Calculated properties

Compound & Space group & Case & Method & Formation energy for EF in the middle of the band gap [eV] \\
\hline
cubic Al₄Sb₃As & P4̄3m, #215 & Si_Al, in the growth that favours it most & r²SCAN+rVV10 with HSE06 band edges & 0.76 \\